First-principles data

Q: What does r²SCAN give for VWPt2 (space group Cmmm)?
A: The vanadium 3d density of states at the Fermi energy per eV per vanadium atom is 0.75, the tungsten 5d density of states at the Fermi energy per eV per tungsten atom is 0.80 and the platinum 5d density of states at the Fermi energy per eV per platinum atom is 0.23.

Q: What does LDA give for a Ge(Al) center in AlSnO3 (space group P-31m, No. 162) (1 in 6) (remark: doubtful: it includes the strain energy of another functional's geometry)?
A: The energy of substitution is 4.55 eV.

Q: What does r²SCAN give for CsWAsO6 (space group Ima2, No. 46)?
A: The EFG tensor eigenvalue V_zz for Cs is 3.22 ×10²¹ V/m², the Cs quadrupolar asymmetry parameter η_Q is 0.61, the absolute value of eQV_zz/h at the cesium nucleus is 0.267 MHz, the Cs NQR frequency ν_NQR (highest line) is 0.055 MHz, the EFG tensor eigenvalue V_zz for W is 21.5 ×10²¹ V/m² and the W quadrupolar asymmetry parameter η_Q is 0.97.

Q: What does HSE06 give for Rb4PbP2Se8 (space group Ibam, No. 72)?
A: The calculated bandgap energy is 2.65 eV.
In the lab, Rb4PbP2Se8 (orthorhombic) shows a band gap of 2.22 eV.